Computed values

- Hg₃MgSe₇Zn₃ [P1, no. 1]: PBEsol unit cell volume (Z = 1) 356.2 Å³, volume per atom 25.45 Å³
- Ba₂O₆RuTi [Fm3̄m, no. 225]: SevenNet-0 (machine-learned potential) unit cell volume (Z = 4) 529.6 Å³, volume per atom 13.24 Å³
- Mo₂Se₈SnV [P3m1, no. 156]: rev-vdW-DF2 cell volume 261.5 Å³, number of formula units Z 1
- AlAu₇ [I4/mmm, no. 139]: r²SCAN unit cell volume (16 atoms) 274.4 Å³
- Al8C3Si3 [Cm]: LDA unit cell volume (28 atoms) 424.0 Å³, volume per atom 15.14 Å³
- AuGaSe₄Si [I4̄, no. 82]: r²SCAN unit cell volume 350.0 Å³, number of formula units Z 2
- Y2Rh [Fm-3m]: PBEsol cell volume V (12 atoms) 303.0 Å³
- Al₂TiW [Pmmm, no. 47]: r²SCAN unit cell volume 61.93 Å³, number of atoms in the cell 4